tetragonal SrMgAu2Ga [I-4m2, no. 119] by DFT-r2SCAN -> number of 5d electrons per gold atom in filled states 9.7, occupied Au 5d band center relative to the Fermi level -5.04 eV, number of 4s electrons per gallium atom in filled states 1.6, occupied Ga 4s band center relative to the Fermi level -6.20 eV, number of 4p electrons per gallium atom in filled states 2.8, occupied Ga 4p band center relative to the Fermi level -2.94 eV
monoclinic hafnium oxide [P21/c, no. 14], (Sr_Hf + La_Hf) complex by DFT-r2SCAN (remark: the host may rearrange around La_Hf–Sr_Hf(0); the host may rearrange around Sr_Hf(0)) -> E_b (positive if bound) for La_Hf (q = 0) + Sr_Hf (q = 0) -> (La_Hf-Sr_Hf) (q = 0) 0.70 eV
NaCeTe2 [R-3m] by r²SCAN+rVV10 -> mean Bader charge on sodium atoms 0.86 e, mean Bader charge on cerium atoms 1.71 e, mean Bader charge on tellurium atoms -1.28 e
orthorhombic Fr3TlAs [Cmcm, no. 63] by r²SCAN+rVV10 -> occupied As 4p band center relative to the Fermi level -1.34 eV